Simulation summary

| Crystal | Symmetry | Theory | Remark | Result |
|---|---|---|---|---|
| an amorphous solid of 98.0% SnO2, 2.0% Sb2O5 by moles | - | r2SCAN+rVV10 | a learned potential made the glass | vibrational entropy at 300 K 2.33 k_B per atom; ZPVE 69.2 meV/atom |
| HfRuSb | F-43m | PBEsol+DMFT | - | Sommerfeld coefficient γ 8.556 mJ/(mol K²) |
| Ni5PbSi | P4/mmm | PBEsol+DMFT | - | Sommerfeld coefficient γ 4.578 mJ/(mol K²) |
| Ti5AlSn3 | P6_3/mcm | r²SCAN | - | E_hull 0.0 meV/atom; atomisation energy per atom 4.52 eV per atom; D(E_F) 0.61 per eV per atom; unrenormalised electronic heat capacity coefficient 13.05 mJ/(mol K²); theoretical density 6.32 g/cm^3; energy of formation including the spin-orbit interaction -0.434 eV per atom |